First-principles data

Task: estimate the r2SCAN result for Ac1 I1 O4 (space group P2₁/c).
Answer: E_above_hull 29 meV per atom, cohesive energy E_c 4.52 eV atom⁻¹, volumetric mass density 7.41 g/cc and heat of formation with spin-orbit effects included -1.813 eV atom⁻¹

Task: estimate the r2SCAN+rVV10 result for CuSO₄·H₂O (space group P-1).
Answer: E_above_hull 0.0 meV per atom, cohesive energy E_c 4.13 eV atom⁻¹ and volumetric mass density 3.42 g/cc

Q: What does r2SCAN give for F4 Pb1 Pd1 (space group I4/mcm)?
A: The E_above_hull is 0.0 meV per atom, the cohesive energy E_c is 3.73 eV atom⁻¹, the volumetric mass density is 6.90 g/cc and the heat of formation with spin-orbit effects included is -1.932 eV atom⁻¹.
When it is measured, the density is 6.92 g/cm³ (KBrF4 type, X-ray).

Task: estimate the r2SCAN result for Ca1 O5 Ti2 (space group Pbam).
Answer: E_above_hull 0.0 meV per atom, cohesive energy E_c 6.62 eV atom⁻¹ and volumetric mass density 3.80 g/cc

Q: What does r2SCAN+rVV10 give for C₂₀H₁₄F₄N₄O₂ (space group P-1)?
A: The E_above_hull is 302 meV per atom, the cohesive energy E_c is 5.18 eV atom⁻¹ and the volumetric mass density is 1.72 g/cc.

Q: What does r2SCAN+rVV10 give for Pu1 S3 Tl2 (space group P2₁/m)?
A: The E_above_hull is 25 meV per atom, the cohesive energy E_c is 4.08 eV atom⁻¹, the volumetric mass density is 7.57 g/cc and the heat of formation with spin-orbit effects included is -1.103 eV atom⁻¹.

Q: What does r2SCAN+rVV10 give for Fr2 H2 Pt1 (space group I4/mmm)?
A: The E_above_hull is 0.0 meV per atom, the volumetric mass density is 8.09 g/cc and the heat of formation with spin-orbit effects included is -0.328 eV atom⁻¹.

Task: estimate the r2SCAN result for Li2B2Se5 (space group C2/c).
Answer: E_above_hull 0.0 meV per atom, cohesive energy E_c 3.74 eV atom⁻¹ and volumetric mass density 4.27 g/cc

Task: estimate the r2SCAN+rVV10 result for C₁₂H₄₀As₂Mn₃N₈S₈ (space group P-1).
Answer: E_above_hull 67 meV per atom, cohesive energy E_c 3.93 eV atom⁻¹ and volumetric mass density 1.90 g/cc

Q: What does r2SCAN+U give for F6 In1 Li1 W1 (space group C2/c)?
A: The E_above_hull is 121 meV per atom and the volumetric mass density is 4.71 g/cc.

Q: What does r2SCAN+rVV10 give for Ce1 Rb2 S4 Y1 (space group P2/m)?
A: The E_above_hull is 7 meV per atom, the cohesive energy E_c is 4.98 eV atom⁻¹ and the volumetric mass density is 3.87 g/cc.

Task: estimate the r2SCAN result for F7 Rb2 Re1 (space group C2/c).
Answer: E_above_hull 17 meV per atom, cohesive energy E_c 4.26 eV atom⁻¹, volumetric mass density 4.91 g/cc and heat of formation with spin-orbit effects included -2.735 eV atom⁻¹

Q: What does r2SCAN+rVV10 give for aluminum antimonide (space group P4₂/mnm)?
A: The E_above_hull is 84 meV per atom, the cohesive energy E_c is 3.42 eV atom⁻¹, the volumetric mass density is 4.03 g/cc and the heat of formation with spin-orbit effects included is -0.152 eV atom⁻¹.
In the lab, AlSb (F-43m) shows a cohesive energy of 160 kcal/mol, or 3.47 eV per atom. In the lab, AlSb (zincblende, F-43m) shows a density of 4.22 g/cm³ and a formation enthalpy of -50.2 kJ/mol (300 K).

Task: estimate the r2SCAN result for F6 Ga1 Hg1 (space group P-1).
Answer: E_above_hull 68 meV per atom, cohesive energy E_c 3.09 eV atom⁻¹, volumetric mass density 6.02 g/cc and heat of formation with spin-orbit effects included -2.024 eV atom⁻¹

Q: What does r2SCAN+U+rVV10 give for Ba1 I6 Mn1 Na2 (space group R3)?
A: The E_above_hull is 75 meV per atom, the volumetric mass density is 4.24 g/cc and the heat of formation with spin-orbit effects included is -1.380 eV atom⁻¹.

Q: What does r2SCAN+rVV10 give for Cd3 Cl8 Cs2 (space group C2/m)?
A: The E_above_hull is 50 meV per atom, the cohesive energy E_c is 2.95 eV atom⁻¹ and the volumetric mass density is 3.53 g/cc.

Task: estimate the r2SCAN+U+rVV10 result for Br4 Mn1 Sn1 (space group C2/m).
Answer: E_above_hull 43 meV per atom, volumetric mass density 4.48 g/cc and heat of formation with spin-orbit effects included -0.995 eV atom⁻¹

Q: What does r2SCAN give for Fr2EuAgF6 (space group Fm-3m)?
A: The E_above_hull is 0.0 meV per atom, the volumetric mass density is 6.66 g/cc and the heat of formation with spin-orbit effects included is -2.987 eV atom⁻¹.

Q: What does r2SCAN+U give for Ca1 F6 Mo1 (space group R-3)?
A: The E_above_hull is 0.0 meV per atom and the volumetric mass density is 3.18 g/cc.

Task: estimate the r2SCAN result for K2 S5 Ti2 (space group C2/c).
Answer: E_above_hull 26 meV per atom, cohesive energy E_c 4.42 eV atom⁻¹ and volumetric mass density 2.54 g/cc

Q: What does r2SCAN+U give for O6 Pu1 Ru1 Sr1 (space group P-31c)?
A: The E_above_hull is 72 meV per atom and the volumetric mass density is 6.47 g/cc.

Task: estimate the r2SCAN+rVV10 result for Ge1 Nb2 Te4 (space group P2₁/c).
Answer: E_above_hull 0.0 meV per atom, cohesive energy E_c 4.50 eV atom⁻¹, volumetric mass density 6.90 g/cc and heat of formation with spin-orbit effects included -0.543 eV atom⁻¹

Task: estimate the r2SCAN+rVV10 result for Cu1 K4 Na1 O2 S1 (space group P4/mmm).
Answer: E_above_hull 38 meV per atom, cohesive energy E_c 3.18 eV atom⁻¹ and volumetric mass density 2.29 g/cc

Task: estimate the r2SCAN result for cubic spinel zinc indate.
Answer: E_above_hull 33 meV per atom, cohesive energy E_c 4.28 eV atom⁻¹ and volumetric mass density 6.71 g/cc